| Formula | Space group | Functional | Total magnetic moment per atom [Bohr magnetons per atom] |
|---|---|---|---|
| Zn2VS4 | #82 | WC | 0.14 |
| Sr6AuN | #12 | r2SCAN+rVV10 | 0.05 |
| AgSbTe | #15 | r2SCAN+rVV10 | 0.00 |
| PuP4O12 | #12 | r2SCAN+U | 0.24 |
| Ag2Ni(BO3)2 | C2/m | r2SCAN+U | 0.00 |
| rock salt MnSe | - | DFT-r2SCAN | 0.00 |
| Ca3PdN | #51 | DFT-r2SCAN | 0.09 |
| CsCu2TcI8 | C2/m | r2SCAN+U+rVV10 | 0.00 |